According to r2SCAN+U, the gallium chromium oxide Ga4Cr2O9 [P-3c1] has an incompressibility of 235 GPa.
At the r2SCAN level, the barium carbide Ba2C3 [C2/m] shows an incompressibility of 50 GPa.
According to SevenNet-0 (machine-learned potential), the yttrium sulfide Y2S3 [P-3m1] has an incompressibility of 67 GPa.
At the r2SCAN level, La12InSn3 [P4/mmm] shows an incompressibility of 40 GPa.
At the r2SCAN level, the scandium zirconium phosphide ScZrP2 [I41/amd] shows an incompressibility of 123 GPa.
According to r2SCAN, the niobium gallium carbide Nb3GaC [Pm-3m] has an incompressibility of 196 GPa.
According to r2SCAN, the scandium zirconium nitride Sc2ZrN2 [Immm] has an incompressibility of 163 GPa.
At the r2SCAN level, antiperovskite Ti3TlC shows an incompressibility of 155 GPa.
At the r2SCAN level, the lanthanum iridium tin antimonide La2Ir4SnSb3 [P-4m2] shows an incompressibility of 142 GPa.
According to r2SCAN, the sodium rhenium nitride Na4ReN3 [Cc] has an incompressibility of 45 GPa.
According to r2SCAN+rVV10, the strontium hafnium sulfide Sr2HfS4 [Pbam] has an incompressibility of 60 GPa.
At the r2SCAN+rVV10 level, Y4BiAs2Te [P2/m] shows an incompressibility of 74 GPa.
At the r2SCAN level, Zr3RhIrIn3 intermetallic [P-6] shows an incompressibility of 131 GPa.
According to r2SCAN, Si3CO8 [P1] has an incompressibility of 64 GPa.
At the PET-OMAD-S (machine-learned potential) level, Ga6P4SbAs [C222] shows an incompressibility of 71 GPa.
At the r2SCAN+U level, Cr2Nb3O10 [P42/mnm] shows an incompressibility of 234 GPa.